{"formula": "Fe₅O₈", "sg": "P2₁/c, No. 14", "xc": "r2SCAN+U", "total magnetic moment [μB/formula unit]": 0.00}
{"formula": "YCuS₂", "sg": "P2₁/c, No. 14", "xc": "r2SCAN+rVV10", "net magnetisation per formula unit [μB]": 0.00}
{"formula": "TaNi₃", "sg": "P2₁/m, No. 11", "xc": "OFR2", "total magnetic moment [μB per formula unit]": 0.00}
{"formula": "Cd2GeSiAs2P2", "sg": "P1", "xc": "DFT-r2SCAN", "magnetic moment per formula unit [μB]": 0.00}
{"formula": "Th₂IrS", "sg": "Cmcm, No. 63", "xc": "DFT-r2SCAN", "net moment [μB/formula unit]": 0.00}
{"formula": "AuAs₂", "sg": "Pa-3, No. 205", "xc": "DFT-r2SCAN", "magnetic moment [μB/formula unit]": 0.00}
{"formula": "Ba₃Sn₂As₄", "sg": "P2₁/c, No. 14", "xc": "r2SCAN+rVV10", "total spin moment [μB/formula unit]": 0.00}
{"formula": "Na₃MgHP₂O₈", "sg": "P-1, No. 2", "xc": "r2SCAN+rVV10", "magnetic moment per formula unit [μB]": 0.00}
{"formula": "Rb₃PbBi₃", "sg": "Cm, No. 8", "xc": "DFT-r2SCAN", "total spin moment [μB/formula unit]": 0.00}
{"formula": "Li₂Si₃B₂O₁₀", "sg": "P3₁21, No. 152", "xc": "PBE0", "total spin moment per formula unit [μB]": 0.00}
{"formula": "BiSb3S6", "sg": "P21/m", "xc": "r2SCAN+rVV10", "total magnetic moment [μB per formula unit]": 0.00}
{"formula": "BaSrMgReO₆", "sg": "F-43m, No. 216", "xc": "DFT (LDA)", "total moment μ_tot [μB per formula unit]": 0.00}